With r2SCAN+rVV10, we obtain for the tin telluride Sn2Te3 (space group P-1) a distance to the convex hull of 91 meV per atom, an atomisation energy per atom of 3.03 eV/atom, a density of 6.09 g/cc and a formation energy with SOC of -0.135 eV/atom.
With r2SCAN+U+rVV10, we obtain for Li2MnI5 (space group Cm) a distance to the convex hull of 100 meV per atom, a density of 4.28 g/cc and a formation energy with SOC of -0.891 eV/atom.
With r2SCAN+rVV10, we obtain for C12H19Cl2N3OPd (space group P-1) a distance to the convex hull of 192 meV per atom, an atomisation energy per atom of 4.45 eV/atom and a density of 1.78 g/cc.
With r2SCAN meta-GGA, we obtain for the lanthanum chromium neptunium sulfide La2CrNpS6 (space group P21/c) a distance to the convex hull of 49 meV per atom, an atomisation energy per atom of 5.37 eV/atom, a density of 5.38 g/cc and a formation energy with SOC of -2.011 eV/atom.
With r2SCAN+U, we obtain for the scandium vanadium oxide Sc2V2O7 (space group P-1) a distance to the convex hull of 17 meV per atom and a density of 3.60 g/cc.
With r2SCAN meta-GGA, we obtain for Rb2Pu3TiO12 (space group R-3m) a distance to the convex hull of 114 meV per atom, an atomisation energy per atom of 5.42 eV/atom, a density of 6.21 g/cc and a formation energy with SOC of -2.725 eV/atom.
With r2SCAN+rVV10, we obtain for the rubidium potassium thallium chloride Rb2KTlCl6 (space group P21/c) a distance to the convex hull of 15 meV per atom, an atomisation energy per atom of 3.08 eV/atom, a density of 3.34 g/cc and a formation energy with SOC of -1.795 eV/atom.
With r2SCAN+U+rVV10, we obtain for CsV(C2O4)2·6H2O (space group C2/m) a distance to the convex hull of 26 meV per atom and a density of 2.36 g/cc.
With r2SCAN+U, we obtain for Fe3(SO4)4·2H2O (space group P21/c) a distance to the convex hull of 4 meV per atom and a density of 3.14 g/cc.
Calculations on Th(AsO4)F (space group C2/m) with r2SCAN meta-GGA yield a distance to the convex hull of 0.0 meV per atom, an atomisation energy per atom of 5.87 eV/atom, a density of 5.73 g/cc and a formation energy with SOC of -2.858 eV/atom.
Calculations on Dy4Bi2S9 (space group Pnma) with r2SCAN meta-GGA (remark: 4f levels left out) yield a distance to the convex hull of 49 meV per atom, a density of 6.70 g/cc and a formation energy with SOC of -1.660 eV/atom.
Calculations on LuSb2O4I (space group P4/mmm) with r2SCAN meta-GGA yield a distance to the convex hull of 19 meV per atom, an atomisation energy per atom of 4.79 eV/atom, a density of 7.42 g/cc and a formation energy with SOC of -2.017 eV/atom.
Calculations on Na3TiV2O6 (space group C2/m) with r2SCAN+U yield a distance to the convex hull of 0.0 meV per atom and a density of 4.13 g/cc.
Calculations on LaBS3O12 (space group C2/c) with r2SCAN meta-GGA yield a distance to the convex hull of 0.0 meV per atom, an atomisation energy per atom of 5.13 eV/atom and a density of 3.17 g/cc.
With r2SCAN+rVV10, we obtain for C11H13CuNO6 (space group P21) a distance to the convex hull of 179 meV per atom, an atomisation energy per atom of 4.86 eV/atom and a density of 1.79 g/cc.
Calculations on C13H15O4P (space group P21) with r2SCAN+rVV10 yield a distance to the convex hull of 132 meV per atom, an atomisation energy per atom of 4.93 eV/atom and a density of 1.49 g/cc.
Calculations on Cs2GeCl4 (space group I4/mmm) with r2SCAN+rVV10 yield a distance to the convex hull of 20 meV per atom, an atomisation energy per atom of 3.34 eV/atom and a density of 3.43 g/cc.
Calculations on the sodium indium gallium oxide Na4In3GaO8 (space group R-3m) with r2SCAN meta-GGA yield a distance to the convex hull of 28 meV per atom, an atomisation energy per atom of 4.21 eV/atom and a density of 5.56 g/cc.
With r2SCAN+rVV10, we obtain for the radium strontium iodide RaSr3I8 (space group R-3m) a distance to the convex hull of 52 meV per atom, an atomisation energy per atom of 3.52 eV/atom, a density of 4.37 g/cc and a formation energy with SOC of -1.905 eV/atom.
With r2SCAN meta-GGA, we obtain for ZnAu2(SO4)4 (space group Fdd2) a distance to the convex hull of 0.0 meV per atom, an atomisation energy per atom of 3.97 eV/atom, a density of 4.45 g/cc and a formation energy with SOC of -1.128 eV/atom.
With r2SCAN meta-GGA, we obtain for the potassium sodium copper fluoride K3NaCu2F9 (space group P-3m1) a distance to the convex hull of 21 meV per atom, an atomisation energy per atom of 3.81 eV/atom and a density of 3.64 g/cc.
With r2SCAN meta-GGA, we obtain for NaCuHfTeSe2 (space group Cmcm) a distance to the convex hull of 30 meV per atom, an atomisation energy per atom of 4.19 eV/atom, a density of 6.36 g/cc and a formation energy with SOC of -1.076 eV/atom.
With r2SCAN+rVV10, we obtain for Na2Si2Se5 (space group Cmcm) a distance to the convex hull of 0.0 meV per atom, an atomisation energy per atom of 3.67 eV/atom and a density of 3.49 g/cc. In the lab, Na2Si2Se5 (phase not stated) shows a density of 3.44 g/cm³ (orthorhombic, calculated from lattice parameters, X-ray).
With r2SCAN meta-GGA, we obtain for the barium scandium oxide BaSc2O4 (space group Pnma) a distance to the convex hull of 50 meV per atom, an atomisation energy per atom of 6.62 eV/atom and a density of 5.17 g/cc.
With r2SCAN+rVV10, we obtain for KMg2(HPO4)(PO4)·15H2O (space group P1) a distance to the convex hull of 24 meV per atom, an atomisation energy per atom of 3.95 eV/atom and a density of 1.85 g/cc.
Calculations on Pa2O4Te (space group R-3m) with r2SCAN meta-GGA yield a distance to the convex hull of 0.0 meV per atom, an atomisation energy per atom of 7.07 eV/atom, a density of 10.12 g/cc and a formation energy with SOC of -3.329 eV/atom.
Calculations on BaSrMgAsP (space group Cmc21) with r2SCAN+rVV10 yield a distance to the convex hull of 46 meV per atom, an atomisation energy per atom of 3.75 eV/atom and a density of 4.03 g/cc.
Calculations on the cesium copper bromide Cs3CuBr5 (space group I422) with r2SCAN+U+rVV10 yield a distance to the convex hull of 17 meV per atom and a density of 4.21 g/cc.
With r2SCAN+rVV10, we obtain for C17H16N2S3 (space group P-1) a distance to the convex hull of 187 meV per atom, an atomisation energy per atom of 4.92 eV/atom and a density of 1.46 g/cc.
Calculations on the calcium tungsten oxide Ca2WO5 (space group P21/c) with r2SCAN meta-GGA yield a distance to the convex hull of 41 meV per atom, an atomisation energy per atom of 6.25 eV/atom, a density of 5.56 g/cc and a formation energy with SOC of -2.947 eV/atom.
With r2SCAN meta-GGA, we obtain for yttrium dititanate (Y2Ti2O7) (space group P21) a distance to the convex hull of 0.0 meV per atom, an atomisation energy per atom of 7.06 eV/atom and a density of 4.98 g/cc. Experimentally, Y2Ti2O7 (Fd-3m) has a density of 5030 kg/m³.
Calculations on C12H8AgF3N2O4S (space group P-1) with r2SCAN+rVV10 yield a distance to the convex hull of 317 meV per atom, an atomisation energy per atom of 4.98 eV/atom and a density of 2.17 g/cc.